Computed values

compound, symmetry, functional, result
CuSr2GeSi2, No. 69, r2SCAN, EFG tensor eigenvalue Vzz for Cu 5.51 ×10²¹ V/m²; (Vxx − Vyy)/Vzz at the Cu site 0.27; magnitude of the Cu quadrupole coupling constant 29.3 MHz; highest NQR transition frequency for Cu 14.8 MHz; EFG tensor eigenvalue Vzz for Ge 6.12 ×10²¹ V/m²; (Vxx − Vyy)/Vzz at the Ge site 0.17
PdSr2Ba6, No. 225, r2SCAN, EFG tensor eigenvalue Vzz for Ba -1.98 ×10²¹ V/m²; (Vxx − Vyy)/Vzz at the Ba site 0.00; magnitude of the Ba quadrupole coupling constant 11.3 MHz; highest NQR transition frequency for Ba 5.65 MHz; EFG tensor eigenvalue Vzz for Sr 0.00 ×10²¹ V/m²; EFG tensor eigenvalue Vzz for Pd 0.00 ×10²¹ V/m²
Ga2CaSr3, No. 71, r2SCAN, EFG tensor eigenvalue Vzz for Ga 5.15 ×10²¹ V/m²; magnitude of the Ga quadrupole coupling constant 21.3 MHz; highest NQR transition frequency for Ga 11.0 MHz
Ni9SnSi2, P4/mmm, r2SCAN, EFG tensor eigenvalue Vzz for Sn 3.72 ×10²¹ V/m²; (Vxx − Vyy)/Vzz at the Sn site 0.00; EFG tensor eigenvalue Vzz for Si -0.34 ×10²¹ V/m²; (Vxx − Vyy)/Vzz at the Si site 0.00